r2SCAN predicts that Ba₈PtSi₂O₁₄ [C2/m, no. 12] has an elastic constant (C46) of 3.8 GPa.

r2SCAN+rVV10 predicts that C₈H₈Ag₂N₄O₅S [P-1, no. 2] has an electron mass within layers of 5.3 m_e, an electron density of states mass of 12 m_e, an effective density of conduction states at 300 K of 1.1e+21 per cm³, a distance to the next conduction band of 0.00 eV, a hole mass of 16 m_e and a hole mass within layers of 13 m_e.

BLYP predicts that BaGa₂Ge₂O₈ [P2₁/c, no. 14] has a formation energy of -2.06 eV/atom.

r2SCAN gives RbCuMnS₂ [I-4m2, no. 119] a net magnetic moment of 0.00 μB/atom.

r2SCAN predicts that LaPt3AuB [P6/mmm] has an interband ε2 (0.5 eV) of 39, an interband ε2 (0.75 eV) of 30, an interband ε2 (1 eV) of 44, an interband ε2 (1.25 eV) of 33, an interband ε2 (1.5 eV) of 22 and an interband ε2 (2 eV) of 18.

r2SCAN + SOC predicts that InSbS₄ [P2/m, no. 10] (remark: The undoped crystal's own electrons and holes change the coefficient by 10 μV/K or more up to 10¹⁸ per cm³ at 600 K and up to 10¹⁹ at 900 K, and the second set's often at heavier doping and lower temperature too. Those values, of which some even have their sign reversed, hang on the gap, and on giving electrons and holes the same relaxation time. r2SCAN usually makes a gap too narrow. HSE06 gives these bands a gap of 1.13 eV) has a undoped Seebeck coefficient (300 K) of -133 μV/K, a undoped Seebeck coefficient (600 K) of -124 μV/K and a undoped Seebeck coefficient (900 K) of -151 μV/K.

HSE06 gives fluorine substituting for tellurium (F_Te) in CsErCdTe₃ [Cmcm, no. 63] (site 8f at 0 0.38 0.54) (remark: further charges may be stable; 4f levels left out) a transition level above valence band (+1/-1) of 1.41 eV and a transition level below conduction band (+1/-1) of 0.79 eV.

PBEsol gives MgZn₅S₃Se₃ [P3m1, no. 156] (+1.2% biaxial strain in the (0001) plane) a volume of 21.7 Å³/atom.